Calculated properties

Calculations on UNCl (P4/nmm) with r2SCAN yield an electric field gradient V$_{zz}$ at N of 0.39 ×10²¹ V/m², an EFG asymmetry parameter η at the N site of 0.19, an abs(C$_Q$) for N of 0.191 MHz, a max. NQR freq. (N) of 0.153 MHz, an electric field gradient V$_{zz}$ at Cl of -1.03 ×10²¹ V/m² and an EFG asymmetry parameter η at the Cl site of 0.01.
Calculations on BaCaLa$_2$ (P4mm) with r2SCAN yield an electric field gradient V$_{zz}$ at Ba of -6.14 ×10²¹ V/m², an EFG asymmetry parameter η at the Ba site of 0.00, an abs(C$_Q$) for Ba of 35.1 MHz and a max. NQR freq. (Ba) of 17.5 MHz.
With r²SCAN+rVV10, we obtain for Y$_6$AsTe$_5$ (C2/m) an electric field gradient V$_{zz}$ at As of 0.64 ×10²¹ V/m², an EFG asymmetry parameter η at the As site of 0.34, an abs(C$_Q$) for As of 4.80 MHz and a max. NQR freq. (As) of 2.44 MHz.
With r²SCAN+rVV10, we obtain for In$_2$BiAs (I$\bar{4}$2d) an electric field gradient V$_{zz}$ at In of -2.81 ×10²¹ V/m², an EFG asymmetry parameter η at the In site of 0.82, an abs(C$_Q$) for In of 52.5 MHz, a max. NQR freq. (In) of 8.26 MHz and an EFG asymmetry parameter η at the Bi site of 0.00.
Calculations on CuSnSbTe3 (P21/m) with r²SCAN+rVV10 yield an electric field gradient V$_{zz}$ at Cu of 5.27 ×10²¹ V/m², an EFG asymmetry parameter η at the Cu site of 0.47, an abs(C$_Q$) for Cu of 28.1 MHz, a max. NQR freq. (Cu) of 14.5 MHz, an electric field gradient V$_{zz}$ at Sn of -2.25 ×10²¹ V/m² and an EFG asymmetry parameter η at the Sn site of 0.86.
Calculations on C$_{13}$H$_{12}$F$_3$NO$_2$ (P2$_1$) with r²SCAN+rVV10 yield an electric field gradient V$_{zz}$ at N of -8.72 ×10²¹ V/m², an EFG asymmetry parameter η at the N site of 0.09, an abs(C$_Q$) for N of 4.31 MHz and a max. NQR freq. (N) of 3.33 MHz.
With r2SCAN, we obtain for Ba$_2$Mg$_6$Al$_3$ (P$\bar{6}$2m) an electric field gradient V$_{zz}$ at Ba of -1.01 ×10²¹ V/m², an EFG asymmetry parameter η at the Ba site of 0.00, an abs(C$_Q$) for Ba of 5.78 MHz, a max. NQR freq. (Ba) of 2.89 MHz, an electric field gradient V$_{zz}$ at Al of -0.82 ×10²¹ V/m² and an EFG asymmetry parameter η at the Al site of 0.20.
Calculations on Mn$_2$Co$_2$NiPtAl$_2$ (P$\bar{4}$m2) with r2SCAN yield an electric field gradient V$_{zz}$ at Mn of 1.18 ×10²¹ V/m², an EFG asymmetry parameter η at the Mn site of 0.78, an abs(C$_Q$) for Mn of 9.42 MHz, a max. NQR freq. (Mn) of 2.58 MHz, an electric field gradient V$_{zz}$ at Ni of -0.23 ×10²¹ V/m² and an EFG asymmetry parameter η at the Ni site of 0.00.
Calculations on Ca$_3$Mn$_2$WO$_9$ (P2$_1$/c) with r²SCAN+U yield an electric field gradient V$_{zz}$ at W of -12.8 ×10²¹ V/m² and an EFG asymmetry parameter η at the W site of 0.90.
With r2SCAN, we obtain for Ba$_2$PtAg$_3$In$_4$ (P$\bar{4}$m2) an electric field gradient V$_{zz}$ at Ba of -1.31 ×10²¹ V/m², an EFG asymmetry parameter η at the Ba site of 0.20, an abs(C$_Q$) for Ba of 7.48 MHz and a max. NQR freq. (Ba) of 3.76 MHz.
Calculations on K$_2$HBr (Pnma) with r²SCAN+rVV10 yield an electric field gradient V$_{zz}$ at H of -0.028 ×10²¹ V/m², an EFG asymmetry parameter η at the H site of 0.96, an abs(C$_Q$) for H of 0.0020 MHz, a max. NQR freq. (H) of 0.0019 MHz, an electric field gradient V$_{zz}$ at Br of 0.56 ×10²¹ V/m² and an EFG asymmetry parameter η at the Br site of 0.76.
With r2SCAN, we obtain for Sc$_4$Sb$_3$ (I$\bar{4}$3d) an electric field gradient V$_{zz}$ at Sc of 0.62 ×10²¹ V/m², an EFG asymmetry parameter η at the Sc site of 0.00, an abs(C$_Q$) for Sc of 3.31 MHz, a max. NQR freq. (Sc) of 0.710 MHz, an electric field gradient V$_{zz}$ at Sb of 4.76 ×10²¹ V/m² and an EFG asymmetry parameter η at the Sb site of 0.00.
Calculations on Pd$_8$CuAl$_2$ (C2/m) with r2SCAN yield an electric field gradient V$_{zz}$ at Cu of -0.50 ×10²¹ V/m², an EFG asymmetry parameter η at the Cu site of 0.18, an abs(C$_Q$) for Cu of 2.69 MHz, a max. NQR freq. (Cu) of 1.35 MHz, an electric field gradient V$_{zz}$ at Al of -1.07 ×10²¹ V/m² and an EFG asymmetry parameter η at the Al site of 0.36.
With r2SCAN, we obtain for Hf2AuGa2 (P4/mbm) an electric field gradient V$_{zz}$ at Hf of -19.0 ×10²¹ V/m², an EFG asymmetry parameter η at the Hf site of 0.02, an abs(C$_Q$) for Hf of 1547 MHz, a max. NQR freq. (Hf) of 331 MHz, an electric field gradient V$_{zz}$ at Ga of -6.11 ×10²¹ V/m² and an EFG asymmetry parameter η at the Ga site of 0.21.
Calculations on TlCdO(PO4) (C2/c) with r2SCAN yield an electric field gradient V$_{zz}$ at Tl of -49.4 ×10²¹ V/m², an EFG asymmetry parameter η at the Tl site of 0.13, an electric field gradient V$_{zz}$ at Cd of -19.5 ×10²¹ V/m², an EFG asymmetry parameter η at the Cd site of 0.62, an electric field gradient V$_{zz}$ at P of 1.04 ×10²¹ V/m² and an EFG asymmetry parameter η at the P site of 0.17.
With r2SCAN, we obtain for Ba3YbTa2O9 (P-3m1) an electric field gradient V$_{zz}$ at Ta of 3.53 ×10²¹ V/m², an EFG asymmetry parameter η at the Ta site of 0.00, an abs(C$_Q$) for Ta of 271 MHz and a max. NQR freq. (Ta) of 58.0 MHz.
With r2SCAN, we obtain for VW2Cr (P4/mmm) an electric field gradient V$_{zz}$ at Cr of 0.91 ×10²¹ V/m², an EFG asymmetry parameter η at the Cr site of 0.00, an abs(C$_Q$) for Cr of 3.31 MHz and a max. NQR freq. (Cr) of 1.65 MHz.
With r²SCAN+rVV10, we obtain for La$_2$SbO (P4/nmm) an electric field gradient V$_{zz}$ at Sb of -0.66 ×10²¹ V/m², an EFG asymmetry parameter η at the Sb site of 0.00, an abs(C$_Q$) for Sb of 8.64 MHz, a max. NQR freq. (Sb) of 2.59 MHz, an electric field gradient V$_{zz}$ at O of -0.73 ×10²¹ V/m² and an EFG asymmetry parameter η at the O site of 0.00.
Calculations on Mg$_8$RhIr$_2$ (Immm) with r2SCAN yield an electric field gradient V$_{zz}$ at Rh of -1.31 ×10²¹ V/m².
With r2SCAN, we obtain for antiperovskite La$_3$AlC an electric field gradient V$_{zz}$ at La of -32.6 ×10²¹ V/m², an EFG asymmetry parameter η at the La site of 0.00, an abs(C$_Q$) for La of 162 MHz, a max. NQR freq. (La) of 34.8 MHz, an electric field gradient V$_{zz}$ at Al of 0.00 ×10²¹ V/m² and an electric field gradient V$_{zz}$ at C of 0.00 ×10²¹ V/m².
With r²SCAN+rVV10, we obtain for CsGd$_2$Ag$_3$Te$_5$ (Cmcm) an electric field gradient V$_{zz}$ at Cs of 3.95 ×10²¹ V/m², an EFG asymmetry parameter η at the Cs site of 0.47, an abs(C$_Q$) for Cs of 0.328 MHz, a max. NQR freq. (Cs) of 0.069 MHz, an electric field gradient V$_{zz}$ at Gd of -4.96 ×10²¹ V/m² and an EFG asymmetry parameter η at the Gd site of 0.42.
With r²SCAN+rVV10, we obtain for TlMnSbSe$_3$ (P2$_1$/m) an electric field gradient V$_{zz}$ at Tl of 5.68 ×10²¹ V/m², an EFG asymmetry parameter η at the Tl site of 0.69, an electric field gradient V$_{zz}$ at Mn of 1.23 ×10²¹ V/m², an EFG asymmetry parameter η at the Mn site of 0.47, an abs(C$_Q$) for Mn of 9.85 MHz and a max. NQR freq. (Mn) of 2.84 MHz.
With r2SCAN, we obtain for K2NiF4-type Ca2GeO4 (I4/mmm) an electric field gradient V$_{zz}$ at Ca of -2.61 ×10²¹ V/m², an EFG asymmetry parameter η at the Ca site of 0.00, an abs(C$_Q$) for Ca of 2.58 MHz, a max. NQR freq. (Ca) of 0.553 MHz, an electric field gradient V$_{zz}$ at Ge of -5.16 ×10²¹ V/m² and an EFG asymmetry parameter η at the Ge site of 0.00.
Calculations on KCrCl2F (P4/mmm) with r²SCAN+U yield an electric field gradient V$_{zz}$ at K of 0.39 ×10²¹ V/m², an EFG asymmetry parameter η at the K site of 0.00, an abs(C$_Q$) for K of 0.562 MHz, a max. NQR freq. (K) of 0.281 MHz, an electric field gradient V$_{zz}$ at Cr of 6.74 ×10²¹ V/m² and an EFG asymmetry parameter η at the Cr site of 0.00.
Calculations on LaRuGe$_2$Si (I4mm) with r2SCAN yield an electric field gradient V$_{zz}$ at Si of -3.97 ×10²¹ V/m² and an EFG asymmetry parameter η at the Si site of 0.00.
With r²SCAN+rVV10, we obtain for C$_{28}$H$_{22}$CuN$_8$O$_6$ (P$\bar{1}$) an electric field gradient V$_{zz}$ at Cu of -2.98 ×10²¹ V/m², an EFG asymmetry parameter η at the Cu site of 0.69, an abs(C$_Q$) for Cu of 15.8 MHz and a max. NQR freq. (Cu) of 8.53 MHz.
With r2SCAN, we obtain for ZrCu$_2$P$_2$ (P$\bar{3}$m1) an electric field gradient V$_{zz}$ at Zr of -1.19 ×10²¹ V/m², an EFG asymmetry parameter η at the Zr site of 0.00, an abs(C$_Q$) for Zr of 5.05 MHz, a max. NQR freq. (Zr) of 1.51 MHz, an electric field gradient V$_{zz}$ at Cu of 0.92 ×10²¹ V/m² and an EFG asymmetry parameter η at the Cu site of 0.00.
With r2SCAN, we obtain for TlScW$_2$O$_8$ (C2/c) an electric field gradient V$_{zz}$ at Tl of 1.54 ×10²¹ V/m², an EFG asymmetry parameter η at the Tl site of 0.39, an electric field gradient V$_{zz}$ at Sc of 3.52 ×10²¹ V/m², an EFG asymmetry parameter η at the Sc site of 0.51, an abs(C$_Q$) for Sc of 18.7 MHz and a max. NQR freq. (Sc) of 3.90 MHz.
With r2SCAN, we obtain for ZCTC (I$\bar{4}$) an electric field gradient V$_{zz}$ at Cd of 4.00 ×10²¹ V/m², an EFG asymmetry parameter η at the Cd site of 0.00, an electric field gradient V$_{zz}$ at Zn of 1.09 ×10²¹ V/m², an EFG asymmetry parameter η at the Zn site of 0.00, an abs(C$_Q$) for Zn of 3.23 MHz and a max. NQR freq. (Zn) of 0.969 MHz.
With r2SCAN, we obtain for BaLaCo4P4 (P4/mmm) an electric field gradient V$_{zz}$ at Ba of -10.8 ×10²¹ V/m², an EFG asymmetry parameter η at the Ba site of 0.00, an abs(C$_Q$) for Ba of 61.9 MHz, a max. NQR freq. (Ba) of 30.9 MHz, an electric field gradient V$_{zz}$ at La of -2.67 ×10²¹ V/m² and an EFG asymmetry parameter η at the La site of 0.00.
Calculations on Sc$_5$CBi$_2$Sb (P4/mmm) with r2SCAN yield an electric field gradient V$_{zz}$ at C of 0.97 ×10²¹ V/m², an EFG asymmetry parameter η at the C site of 0.00, an electric field gradient V$_{zz}$ at Bi of -6.01 ×10²¹ V/m², an EFG asymmetry parameter η at the Bi site of 0.00, an abs(C$_Q$) for Bi of 61.3 MHz and a max. NQR freq. (Bi) of 10.2 MHz.
Calculations on LuVO$_3$ perovskite with r²SCAN+U yield an electric field gradient V$_{zz}$ at Lu of -20.0 ×10²¹ V/m², an EFG asymmetry parameter η at the Lu site of 0.41, an abs(C$_Q$) for Lu of 1690 MHz, a max. NQR freq. (Lu) of 356 MHz, an electric field gradient V$_{zz}$ at V of -6.59 ×10²¹ V/m² and an EFG asymmetry parameter η at the V site of 0.41.